- Sr5CaAl2O8F2 in Fmm2, substitutional chromium on the aluminum site, under the most favorable growth conditions for the defect: r2SCAN with HSE06 band edges energy of defect formation with the Fermi level at the gap centre 0.91 eV
- LuBiO3 in C2/c, substitutional chlorine on the oxygen site, 8f site at (0.17, 0.46, 0.37), most favorable growth conditions for the defect: r2SCAN with HSE06 band edges energy of defect formation with the Fermi level at the gap centre 1.65 eV
- MgIn2SnAs4 in I-42m, Al on Sn's site, in the growth that favours it most: r2SCAN+rVV10 with HSE06 band edges energy of defect formation with the Fermi level at the gap centre 0.57 eV
- CsSbPo2 in P21/c, Sn on Sb's site, in the growth that favours it most: r2SCAN+rVV10 with HSE06 band edges (remark: further charges may be stable) energy of defect formation with the Fermi level at the gap centre 0.49 eV
- MgCdZn2Se4 in I-42m, substitutional lithium on the magnesium site, under the most favorable growth conditions for the defect: r2SCAN+rVV10 with HSE06 band edges (remark: further charges may be stable) energy of defect formation with the Fermi level at the gap centre 0.13 eV
- PtSi3P2 in P1, substitutional sulfur on the phosphorus site, 1a position (0.64, 0.98, 0.76), optimal growth conditions for forming this defect: r2SCAN with HSE06 band edges energy of defect formation with the Fermi level at the gap centre 0.64 eV
- Sc11Nb3O24 in P1, O vacancy, site 1a at 0.47 0.15 0.01, in the growth that favours it most: r2SCAN with HSE06 band edges (remark: further charges may be stable) energy of defect formation with the Fermi level at the gap centre -0.68 eV
- keutschite (AgCu2AsS4), copper vacancy, under the most favorable growth conditions for the defect: r2SCAN with HSE06 band edges energy of defect formation with the Fermi level at the gap centre 0.01 eV
- Ag2HgGeS4 in Pc, interstitial hydrogen atom, under the most favorable growth conditions for the defect: r2SCAN with HSE06 band edges energy of defect formation with the Fermi level at the gap centre 0.79 eV
- Cd2Si2AsP3 in C2, P on As's site, in the growth that favours it most: r2SCAN with HSE06 band edges energy of defect formation with the Fermi level at the gap centre -0.02 eV
- Ho2Si4CN6 in P21/c, Zr on Ho's site, site 4e at 0.16 0.09 0.42, in the growth that favours it most: r2SCAN with HSE06 band edges (remark: further charges may be stable) energy of defect formation with the Fermi level at the gap centre 0.32 eV
- příbramite (copper antimony diselenide), interstitial selenium, under the most favorable growth conditions for the defect: r2SCAN+rVV10 with HSE06 band edges energy of defect formation with the Fermi level at the gap centre 1.75 eV
- YPS (Y2Si2O7) in P21/m, substitutional magnesium on the yttrium site, under the most favorable growth conditions for the defect: r2SCAN with HSE06 band edges (remark: further charges may be stable) energy of defect formation with the Fermi level at the gap centre 0.47 eV
- full-Heusler Fe2TiSi, substitutional boron on the silicon site, under the most favorable growth conditions for the defect: r2SCAN with HSE06 band edges energy of defect formation with the Fermi level at the gap centre 2.11 eV
- Ba2HfSe2S2 in I4/mmm, substitutional chromium on the hafnium site, under the most favorable growth conditions for the defect: r2SCAN+rVV10 with HSE06 band edges (remark: further charges may be stable) energy of defect formation with the Fermi level at the gap centre 0.43 eV
- Ga7AlAs8 in F-43m, Ga on Al's site, in the growth that favours it most: r2SCAN with HSE06 band edges energy of defect formation with the Fermi level at the gap centre -0.03 eV
- Cs2UO2(P2O7) in Pmmn, N on O's site, site 2b at 0.25 0.75 0.09, in the growth that favours it most: r2SCAN with HSE06 band edges energy of defect formation with the Fermi level at the gap centre 2.97 eV
- pyrochlore lutetium stannate, tin-on-lutetium antisite defect, under the most favorable growth conditions for the defect: r2SCAN with HSE06 band edges energy of defect formation with the Fermi level at the gap centre 0.84 eV
- HgZnSe2 in I-42d, N on Se's site, in the growth that favours it most: r2SCAN+rVV10 with HSE06 band edges energy of defect formation with the Fermi level at the gap centre 3.43 eV
- Ag2InGaTe4 in I-4, silver vacancy, 2a position (0, 0, 0), optimal growth conditions for forming this defect: r2SCAN+rVV10 with HSE06 band edges energy of defect formation with the Fermi level at the gap centre -0.03 eV
- carborundum (SiC) in P3m1, carbon-on-silicon antisite defect, 1b position, (x, y, z) = (1/3, 2/3, 0.6), growth chemical potentials giving the defect its lowest E_form: r2SCAN with HSE06 band edges energy of defect formation with the Fermi level at the gap centre 3.28 eV
- CaIn2O4 in Fd-3m, In on Ca's site, in the growth that favours it most: r2SCAN with HSE06 band edges (remark: further charges may be stable) energy of defect formation with the Fermi level at the gap centre -1.25 eV
- K2AuP in Cmcm, gold vacancy, under the most favorable growth conditions for the defect: r2SCAN+rVV10 with HSE06 band edges energy of defect formation with the Fermi level at the gap centre 0.80 eV
- SrGaAlS4 in P4/nbm, gallium vacancy, under the most favorable growth conditions for the defect: r2SCAN with HSE06 band edges (remark: further charges may be stable) energy of defect formation with the Fermi level at the gap centre 2.67 eV